Simulation summary

[HISS] Al1 Ga1 Mn2 (space group No. 123) (remark: doubtful): volume of the conventional unit cell = 64.83 Å³, number of formula units Z = 1
[r2SCAN+U] tungsten(VI) oxide (space group No. 109): unit cell volume = 547.5 Å³, number of formula units Z = 8
[r2SCAN] Ga1 Mn5 Se8 (space group No. 216): unit cell volume (56 atoms) = 1240 Å³
[r2SCAN+rVV10] N2 Pt1 Sr2 (space group No. 139): unit-cell volume (10 atoms) = 188.0 Å³
[r2SCAN+rVV10] Ag2HgSiSe4 (space group Pc): cell volume V = 404.5 Å³, number of formula units Z = 2, volume per atom = 25.28 Å³
[r2SCAN] Hf2 Pt3 (space group No. 69): unit cell volume (Z = 4) = 350.7 Å³, volume per atom = 17.53 Å³
[rev-vdW-DF2] ZnCl2 (space group R-3m): unit cell volume (hexagonal axes) = 190.3 Å³, number of formula units Z = 3
[r2SCAN] NiTa2Ge2 (space group C2/m): unit cell volume (20 atoms) = 298.9 Å³
[MACE-MPA-0 (machine-learned potential)] W2CrO9 (space group P-3m1): unit cell volume (12 atoms) = 166.5 Å³
[PBEsol] cubic SrSnO3 (space group Pm-3m): conventional cell volume = 66.98 Å³, number of atoms in the cell = 5, volume per atom = 13.40 Å³
[PBEsol] Se2 Sn1 Te2 Zn3 (space group No. 123): unit cell volume (8 atoms) = 182.7 Å³
[rVV10] S2 Se3 Sn3 Te1 (space group No. 156): unit cell volume (9 atoms) = 241.2 Å³